Computed values

Formula; Symmetry; Functional; Result
Sr₆N₃H₂Br; #164; r2SCAN meta-GGA; "shortest Sr–N bond length 2.60 angstrom; shortest Sr–H bond length 2.85 angstrom; shortest Sr–Br bond length 3.24 angstrom"
CeCoH₅; #63; r2SCAN meta-GGA; "shortest Co–H bond length 1.55 angstrom; shortest Ce–H bond length 2.39 angstrom"